DFT results

We ran MACE-MPA-0 (machine-learned potential) on InNa [R-3m, #166] and found that its cell volume V (hexagonal axes) is 168.8 Å³, its number of formula units Z is 3 and its volume per atom is 28.14 Å³.
We ran r2SCAN meta-GGA on GaPd₂Sc₄ [R-3m, #166] and found that its cell volume V (hexagonal axes, 21 atoms) is 417.9 Å³.
We ran r2SCAN+SOC on Ca2Ir2GaSi [P4mm] and found that its cell volume V is 122.0 Å³ and its number of formula units Z is 1.
When C₆Si₅Zr [P-4m2, #115] is calculated with r2SCAN meta-GGA, the cell volume V is 135.1 Å³ and the number of atoms in the cell is 12.
We ran r2SCAN meta-GGA on ordered Ca₀.₅Ba₀.₅Hf₀.₅Zr₀.₅O₃ [Pm, #6] and found that its cell volume V (10 atoms) is 141.0 Å³.
When PtTe2 [P-3m1] is calculated with PBE+D3(BJ), the cell volume V (Z = 1) is 72.27 Å³.
We ran r2SCAN+rVV10 on NbNiV₄ [F-43m, #216] and found that its cell volume V is 332.4 Å³ and its number of formula units Z is 4.
When Co2Al3 [I4/mmm] is calculated with PET-OMat-S (machine-learned potential), the cell volume V (Z = 2) is 124.3 Å³.